DFT results

PBEsol+DMFT predicts that cubic Mo<sub>4</sub>Au<sub>3</sub>O<sub>12</sub> (Im-3) (-2% (001) biaxial strain) has a coefficient of the T-linear term in the electronic heat capacity of 18.20 mJ/(mol K²).
r2SCAN gives orthorhombic Hf<sub>6</sub>NiIr<sub>5</sub> (Immm) an energy above the hull (EAH) of 81 meV per atom, an atomisation energy per atom of 7.42 eV atom⁻¹, a N(E<sub>F</sub>) of 0.57 per eV per atom, a γ<sub>band</sub> of 16.1 mJ/(mol K²), a density ρ of 16.86 g/cm3 and a formation energy per atom including spin-orbit coupling of -0.885 eV atom⁻¹.
r²SCAN+U gives monoclinic nickel(II) metavanadate (NiV2O6) (C2/m) a 50 K vibrational entropy of 8.1 J/(mol K), a 100 K vibrational entropy of 36.0 J/(mol K), a 200 K vibrational entropy of 102.6 J/(mol K), a 298 K vibrational entropy of 160.2 J/(mol K), a 600 K vibrational entropy of 289.8 J/(mol K) and a 1000 K vibrational entropy of 397.8 J/(mol K).
r²SCAN, harmonic, at constant volume predicts that TaW7 (P4/mmm) has a harmonic heat capacity at 298 K by r2SCAN of 188.8 J/(mol K).